formula & space group & theory & signed inversion gap at the G0W0 level (negative when bands are inverted) [eV] & G0W0 class margin [eV] & lasting inversion energy from one-shot GW [eV] \\
\hline
Bi2Po2Te & R-3m, #166 & G0W0@HSE06 with spin-orbit coupling & -1.16 & 0.51 & -0.51 \\